{"formula": "Bi(TeO3)I", "sg": "P21/c, No. 14", "xc": "r2SCAN+rVV10", "field gradient Vzz (I) [×10²¹ V/m²]": 20.2, "field gradient's asymmetry (I)": 0.72, "quadrupole coupling size (I) [MHz]": 336, "highest NQR line (I) [MHz]": 93.1}
{"formula": "La3NS3", "sg": "Pnma", "case": "at 600 K", "xc": "r2SCAN meta-GGA", "median speed (heat carriers along the best direction) [km/s]": 1.6, "median lifetime (heat carriers along the best direction) [ps]": 2.8}
{"formula": "Au2InAl2", "sg": "P63/mmc, No. 194", "xc": "r2SCAN meta-GGA", "nearest neighbours (Au–Al) [Å]": 2.56, "nearest neighbours (Au–In) [Å]": 2.85}
{"formula": "Ac2NiCrO6", "sg": "C2/m, No. 12", "xc": "r2SCAN+U", "density [g/cm³]": 8.95, "energy above competing phases [meV/atom]": -19}
{"formula": "ScIn2N3", "sg": "P-3m1, No. 164", "xc": "r2SCAN+D3(BJ)-ATM", "volume [Å³ per atom]": 12}
{"formula": "HfSeS", "sg": "P21/m, No. 11", "xc": "r2SCAN+rVV10", "rms displacement along one axis at 0 K (Hf) [Å]": 0.034, "rms displacement along one axis at 0 K (Se) [Å]": 0.040, "rms displacement along one axis at 0 K (S) [Å]": 0.048}
{"formula": "Bi3Fe2SbO10", "sg": "P21, No. 4", "xc": "r2SCAN+U+rVV10", "formation energy [eV per atom]": -1.5}
{"formula": "C12H8Cl3NO2S", "sg": "P-1, No. 2", "xc": "r2SCAN+rVV10", "field gradient Vzz (N) [×10²¹ V/m²]": -9.44, "field gradient's asymmetry (N)": 0.37, "quadrupole coupling size (N) [MHz]": 4.67, "highest NQR line (N) [MHz]": 3.93, "field gradient Vzz (S) [×10²¹ V/m²]": 5.07, "field gradient's asymmetry (S)": 0.23}
{"formula": "CdSnAsP", "sg": "R3m", "case": "electrons", "xc": "r2SCAN + spin-orbit coupling", "remark": "The undoped crystal's own electrons and holes change the coefficient by 10 μV/K or more up to 10¹⁹ per cm³ at 300 K, up to 10²⁰ at 600 K and up to 10²⁰ at 900 K, and the second set's often at heavier doping and lower temperature too. Those values hang on the overlap, and on giving electrons and holes the same relaxation time. r2SCAN can close a real gap. HSE06 gives these bands a gap of 0.05 eV", "highest power factor over relaxation time (300 K) [×10¹⁰ W/(m K² s)]": 8.3, "highest power factor over relaxation time (600 K) [×10¹⁰ W/(m K² s)]": 28, "highest power factor over relaxation time (900 K) [×10¹⁰ W/(m K² s)]": 53}
{"formula": "BiCuOSe", "sg": "P4/nmm", "xc": "perturbation theory (r2SCAN)", "electronic permittivity, as AMSET was given it": 12.9}
{"formula": "Nb2PS10", "sg": "P21212, No. 18", "case": "phosphorus-site vacancy (V_P)", "xc": "HSE06 hybrid DFT", "transition level above valence band (0/-1) [eV]": 1.16, "transition level below conduction band (0/-1) [eV]": 1.20}
{"formula": "cubic PbTiO3 (100) with a tetragonal Ba2CaWO6 (110) overlayer", "xc": "r2SCAN+rVV10 with HSE06 band edges", "valence offset (film less substrate) [eV]": -0.95, "conduction offset (film less substrate) [eV]": 0.59}
{"formula": "Fr2NaAs", "sg": "P63/mmc, No. 194", "xc": "r2SCAN+rVV10", "formation energy [eV per atom]": -0.4}
{"formula": "ZrMn6Al6", "sg": "Imm2, No. 44", "xc": "r2SCAN meta-GGA", "states at the Fermi level [per eV per atom]": 0.38}
{"formula": "carbon", "sg": "Fd-3m, No. 227", "case": "vacancy–boron defect pair (V_C–B_C)", "xc": "HSE06 hybrid DFT", "remark": "B_C–v_C(-3) may not be converged; shallow levels aren't counted", "lowest stable charge [e]": -3}
{"formula": "C7H16NPSi", "sg": "P21/m", "xc": "r2SCAN+rVV10", "gap slope with pressure [meV/GPa]": -74.8, "computed gap slope with log volume [eV]": 0.60, "computed least direct gap slope with log volume [eV]": 0.47, "hydrostatic bulk modulus [GPa]": 8.0}